Simulation summary

| compound | theory | areal binding energy [meV/Å²] | separation between the two sheets [Å] | interfacial dipole step ΔV [eV] |
|---|---|---|---|---|
| 2D heterostructure MoSTe/WSTe | r²SCAN+rVV10 | 18.14 | 3.957 | 0.009 |